DFT results

At the r²SCAN+U level, rhombohedral NiCr2GeO6 (R3) shows a constant-volume heat capacity at 50 K of 10 J/(mol K), a constant-volume heat capacity at 100 K of 49 J/(mol K), a constant-volume heat capacity at 200 K of 129 J/(mol K), a constant-volume heat capacity at 298 K of 178 J/(mol K), a constant-volume heat capacity at 600 K of 227 J/(mol K) and a constant-volume heat capacity at 1000 K of 241 J/(mol K).